DFT results

- Cs2AgCeI6 [Fm-3m]: r2SCAN+U total magnetic moment 1.0 μB per formula unit
- Ta2MnRu [P4/mmm]: PBEsol net moment 0.10 μB/formula unit
- Mg3SnBr6Cl2 [P-3m1]: r2SCAN+rVV10 magnetic moment 0.00 μB per formula unit
- InTaN2 [P4/nmm]: r2SCAN total magnetic moment 0.00 μB per formula unit
- MgY2Ni9 [R3m]: HSE06 magnetic moment 3.28 μB per formula unit
- Cd4Ti8N7 [P-3m1]: r2SCAN magnetic moment 0.00 μB per formula unit
- Co5Ni3Pd2 [Amm2]: OFR2 (remark: another spin order may be lower) total spin moment per formula unit 11.46 μB
- K3Hf6N8 [P-31m]: r2SCAN net magnetic moment 0.00 μB/formula unit
- CuAuI2 [Cccm]: r2SCAN+rVV10 total magnetic moment 0.00 μB per formula unit
- TlGa8Al7As16 [I-42m]: HSE06 net moment 0.00 μB/formula unit
- BaMg2Ag4 [I4/mmm]: r2SCAN net magnetic moment 0.00 μB/formula unit
- BaRhSbO6 [P312]: mBJ (remark: other calculations of this phase find no net moment) magnetic moment 2.00 μB per formula unit